Simulation summary

With r2SCAN+rVV10, we obtain for ScH₂Br in R3̄m a magnitude of the Br quadrupole coupling constant of 52.4 MHz and a highest zero-field quadrupole resonance frequency of the Br nuclei of 26.2 MHz.

Calculations on Fr₂NaMoCl₆ in Fm3̄m with r2SCAN+U+rVV10 yield a magnitude of the Cl quadrupole coupling constant of 22.5 MHz and a highest zero-field quadrupole resonance frequency of the Cl nuclei of 11.2 MHz.

Calculations on Sc₂Co₄GaGe₃ in P4̄m2 with r²SCAN yield a magnitude of the Ga quadrupole coupling constant of 23.3 MHz and a highest zero-field quadrupole resonance frequency of the Ga nuclei of 11.7 MHz.

With r2SCAN+U, we obtain for LiCuInF₆ in P4₂nm a magnitude of the Cu quadrupole coupling constant of 165 MHz, a highest zero-field quadrupole resonance frequency of the Cu nuclei of 82.8 MHz, a Vzz(In) of 6.32 ×10²¹ V/m², a quadrupole asymmetry parameter for indium of 0.69, a magnitude of the In quadrupole coupling constant of 118 MHz and a highest zero-field quadrupole resonance frequency of the In nuclei of 18.9 MHz.